DFT results

According to r²SCAN+D3(BJ), Cu2V2Se3S3 (Pm) (+0.75% uniaxial strain along [001]) has a longest distance from S to its first shell of neighbours of 2.400 Å and a mean transverse strain of -0.260 %.